Simulation summary

Boltzmann equation in the hybrid HSE06 gives AlGe2P in R3m (temperature: 300) a Tr(κ_ph)/3 at 300 K at the HSE06 level of 49.3 W/mK, a LTC in the most thermally resistive direction at 300 K from the phonon Boltzmann equation at the HSE06 level of 36.83 W/mK, a highest-to-lowest directional ratio of lattice thermal conductivity κ_l at 300 K obtained by solving the BTE with HSE06 of 1.51, a mode-averaged relative phonon linewidth ⟨Γ/ω⟩ (HSE06 + BTE, 300 K) of 0.35 % and a coherence (tunnelling) conductivity normalised to total κ_L at 300 K (HSE06 + BTE) of 0.17 %.